SnSeTe [P-3m1] by LDA (VWN) -> density of states within about 0.2 eV of the Fermi level 0.674 states/eV per atom